Tl2Te3O7 (P-1) | r2SCAN+rVV10 | formation energy: -1.08 eV/atom